Ga3In4AlN8 in No. 81 / GGA-PBE / unit-cell volume: 217.9 Å³ / number of atoms in the cell: 16
rock-salt sodium fluoride / PBE+D4 / unit-cell volume: 103.7 Å³ / number of formula units Z: 4 / volume per atom: 12.96 Å³
Cr4ZnPdO8 in No. 216 / PBE+U / unit-cell volume: 632.8 Å³ / number of formula units Z: 4
Al3PtRh2 in No. 123 / r²SCAN / unit-cell volume (Z = 1): 81.71 Å³
α-zirconium in No. 194 / GGA-PBEsol / unit-cell volume (2 atoms): 44.91 Å³
CuInTe2 (copper indium ditelluride) in No. 31 / HISS / unit-cell volume: 242.2 Å³ / number of atoms in the cell: 8
GaAl3P4 in No. 215 / PBE+D3(BJ) / unit-cell volume: 163.8 Å³ / number of atoms in the cell: 8
Si (elemental silicon) in No. 92 / r2SCAN+rVV10 / unit-cell volume: 410.0 Å³ / number of atoms in the cell: 20 / volume per atom: 20.50 Å³
SnMg4Te5 in No. 44 / GGA-PBEsol / unit-cell volume: 706.8 Å³ / number of atoms in the cell: 20
Al4InN2As3 in No. 119 / rVV10 / unit-cell volume (Z = 2): 370.7 Å³
BePdP in No. 189 / r²SCAN / unit-cell volume: 117.1 Å³ / number of formula units Z: 3 / volume per atom: 13.01 Å³
SnZn4O5 in No. 61 / r2SCAN+rVV10 / unit-cell volume (Z = 8): 1065 Å³